First-principles data

Compound  Symmetry  Functional  Unit cell volume (hexagonal axes) [Å³]  Number of formula units Z
Sb2Te3  R-3m  PET-MAD-S 1.6+D3(BJ) (machine-learned potential)  493.3  3